Computed values

According to PBEsol, In3GaAlP5 (indium gallium aluminum phosphide) [Imm2, No. 44] has a unit-cell volume of 464.3 Å³ and a number of formula units Z of 2.
At the r2SCAN+D3(BJ)-ATM level, HfTiTl4Al6 intermetallic [I-42m, No. 121] shows a cell volume V of 488.8 Å³ and a number of formula units Z of 2.
According to r²SCAN, Ca2TiGeO6 [P4/mmm, No. 123] has a unit cell volume of 109.1 Å³ and a number of formula units Z of 1.
According to r²SCAN, K2GeCl4F2 [C2/m, No. 12] has a unit cell volume of 417.8 Å³ and a number of atoms in the cell of 18.
At the BEEF-vdW level, B32 LiAl shows a volume of the unit cell (16 atoms) of 253.6 Å³.
According to r²SCAN, Eu2MgWO6 (europium magnesium tungsten oxide) [I4/m, No. 87] has a volume of the unit cell (Z = 2) of 243.4 Å³.
At the LDA level, AlTaO4 (aluminum tantalum oxide) [F-43m, No. 216] shows a unit cell volume (24 atoms) of 558.3 Å³ and a volume per atom of 23.26 Å³.
According to rigid-ion Morse (force field), SrMg2Ti2O7 (strontium magnesium titanium oxide) [P1, No. 1] has a unit cell volume (Z = 2) of 272.9 Å³ and a volume per atom of 11.37 Å³.
According to HSE06, Mn3CuN (manganese copper nitride) [P-4m2, No. 115] has a volume of the unit cell (Z = 1) of 65.67 Å³.
At the r²SCAN level, AlMo4S8 [F-43m] shows a cell volume V (52 atoms) of 937.6 Å³.
At the rVV10 level, Co2Au3In3 intermetallic [P3m1, No. 156] shows a unit cell volume (Z = 1) of 172.7 Å³.
At the PBE level, MgCdZnO3 (magnesium cadmium zinc oxide) [P3m1, No. 156] shows a volume of the unit cell (Z = 1) of 82.47 Å³ and a volume per atom of 13.74 Å³.
According to SevenNet-0 (machine-learned potential), K2AgNiF6 (potassium silver nickel fluoride) [Fm-3m, No. 225] has a cell volume V (40 atoms) of 606.7 Å³ and a volume per atom of 15.17 Å³.
According to PBEsol, Mo3Ni2AgAl15 intermetallic [Cm, No. 8] has a unit cell volume of 637.3 Å³, a number of formula units Z of 2 and a volume per atom of 15.17 Å³.
At the OFR2 level, MgYAu2 [Amm2] shows a unit cell volume (Z = 2) of 170.4 Å³.
At the PBEsol level, Nb2TiVSe8 [C2/m] shows a cell volume (24 atoms) of 488.9 Å³ and a volume per atom of 20.37 Å³.
According to PBE, B2 YZn has a unit cell volume (Z = 1) of 45.98 Å³.
According to r²SCAN, BaBeS2 [I-42d] has a unit cell volume of 352.5 Å³ and a number of atoms in the cell of 16.
According to PBEsol, C11b Hf2Cu has a conventional cell volume of 108.5 Å³ and a number of atoms in the cell of 6.
At the r²SCAN level, Sc4Ir3Hg2 intermetallic [Cmmm, No. 65] shows a unit-cell volume (Z = 2) of 336.4 Å³.
At the PBEsol+D3 level, SiBr3 [R-3, No. 148] shows a unit cell volume (hexagonal axes, Z = 6) of 752.4 Å³.
At the HSE06 level, SrCaAg4Ge2S8 [P222, No. 16] shows a cell volume V of 358.9 Å³ and a number of formula units Z of 1.
According to r²SCAN, PtCd3Zn [Cmcm] has a unit-cell volume (20 atoms) of 454.2 Å³ and a volume per atom of 22.71 Å³.
According to MACE-MPA-0 (machine-learned potential), Ni5PtSi3 (nickel platinum silicide) [Amm2, No. 38] has a conventional cell volume (Z = 2) of 215.5 Å³.
At the r²SCAN level, SrCu2ThS4 (strontium copper thorium sulfide) [Pc, No. 7] shows a cell volume V (16 atoms) of 327.8 Å³ and a volume per atom of 20.49 Å³.
At the r2SCAN+rVV10 level, MnNi2Zn4 intermetallic [R-3m, No. 166] shows a unit-cell volume (hexagonal axes, 21 atoms) of 265.0 Å³.
At the r²SCAN level, PbGe24Si11O72 [P2] shows a unit cell volume of 1638 Å³ and a number of atoms in the cell of 108.
At the PBEsol level, Ni2TlS2 (nickel thallium sulfide) [I4/mmm, No. 139] shows a unit cell volume of 173.3 Å³ and a number of atoms in the cell of 10.
At the r²SCAN level, K2SeBr6 [Fm-3m, No. 225] shows a unit cell volume (Z = 4) of 1155 Å³.
At the PBEsol level, FeScO3 [R32] shows a volume of the unit cell (hexagonal axes) of 319.6 Å³ and a number of formula units Z of 6.
According to LDA, delafossite AgAlO2 [R-3m] has a unit-cell volume (hexagonal axes) of 127.9 Å³, a number of atoms in the cell of 12 and a volume per atom of 10.66 Å³.
According to vdW-DF2, α-K2Hg3Sn2S8 has a volume of the conventional unit cell of 1835 Å³, a number of formula units Z of 4 and a volume per atom of 30.58 Å³.